Calculated properties

Task: estimate the PET-MAD-S 1.6 (machine-learned potential) result for simple cubic bismuth.
Answer: volume of the unit cell (1 atom) 34.48 Å³

Task: estimate the r2SCAN result for monoclinic ZrCuAgSe3 (#11).
Answer: volume of the unit cell 262.6 Å³, number of atoms in the cell 12 and volume per atom 21.88 Å³